Computed values

With r2SCAN, we obtain for K₂GeH₂ (P2₁/m) a unit cell volume (Z = 2) of 237.2 Å³.
With r2SCAN, we obtain for Rh₄BaNaP₄ (Cmmm) a cell volume of 383.2 Å³ and a number of atoms in the cell of 20.
With PET-OMAD-S (machine-learned potential), we obtain for Ru₂WZr₃Si₃ (Amm2) a unit cell volume of 284.5 Å³ and a number of atoms in the cell of 18.
Calculations on ilmenite-type zinc metatitanate (R3̄) with r2SCAN yield a unit-cell volume (hexagonal axes, Z = 6) of 309.0 Å³.
Calculations on VTi₂HfO₈ (C222) with r2SCAN yield a cell volume V (24 atoms) of 285.6 Å³.
With r²SCAN+U, we obtain for ferric oxide (C2/m) a volume of the unit cell of 220.6 Å³ and a number of atoms in the cell of 20.
With r2SCAN, we obtain for In₄P₂AsSb (P3m1) a cell volume V of 229.6 Å³ and a number of formula units Z of 1.
With PET-OMAD-S (machine-learned potential), we obtain for Zn₄Lu₃Si₂ (P6̄2m) a conventional cell volume (Z = 1) of 156.9 Å³.
Calculations on fluorite-type Ga₂Au with PBE yield a cell volume V of 238.8 Å³ and a number of atoms in the cell of 12.
With PBEsol, we obtain for VHfS₄ (P2₁/m) a cell volume of 209.3 Å³ and a number of atoms in the cell of 12.
With r2SCAN, we obtain for SrIr2Zn9 (I41/amd) a volume of the unit cell of 772.3 Å³ and a number of atoms in the cell of 48.
Calculations on Au₄Pd₃Ti₂ (C2/m) with HSE06 yield a volume of the conventional unit cell of 286.3 Å³ and a number of formula units Z of 2.
With PET-OMat-S (machine-learned potential), we obtain for Co₂LiGe (Fm3̄m) a volume of the conventional unit cell (16 atoms) of 176.3 Å³.
Calculations on AgAu (R3̄m) with PBEsol yield a unit cell volume (hexagonal axes, 6 atoms) of 100.7 Å³ and a volume per atom of 16.79 Å³.
With PBE, we obtain for copper iron selenide (P4̄2m) a unit-cell volume of 171.8 Å³ and a number of formula units Z of 2.
With r²SCAN+rVV10, we obtain for FeAg₃Cl₆ (P2₁/c) a cell volume V of 420.2 Å³ and a number of atoms in the cell of 20.
Calculations on SnY₄SbS₂ (P2/m) with MACE-MPA-0 (machine-learned potential) yield a conventional cell volume of 204.2 Å³, a number of formula units Z of 1 and a volume per atom of 25.52 Å³.
Calculations on LiTe (P1̄) with r2SCAN yield a cell volume (4 atoms) of 111.3 Å³.
Calculations on Pt₃Rh₂V₃ (Pm) with MACE-MPA-0 (machine-learned potential) yield a unit cell volume of 114.2 Å³, a number of formula units Z of 1 and a volume per atom of 14.28 Å³.
With optB86b-vdW, we obtain for AuSeO₃ (P1̄) a cell volume V of 156.6 Å³, a number of atoms in the cell of 10 and a volume per atom of 15.66 Å³.
With BEEF-vdW, we obtain for CaCu (Pm-3m) a volume of the conventional unit cell (2 atoms) of 47.03 Å³.
Calculations on InB2N3 (R32) with rVV10 yield a unit-cell volume (hexagonal axes) of 513.7 Å³, a number of formula units Z of 6 and a volume per atom of 14.27 Å³.
With PBEsol, we obtain for PdMoTa₄ (P4/mmm) a conventional cell volume (Z = 1) of 100.5 Å³.
Calculations on Ga₂FeSe₄ (I4̄2m) with PET-OMat-S (machine-learned potential) yield a volume of the conventional unit cell of 347.9 Å³ and a number of formula units Z of 2.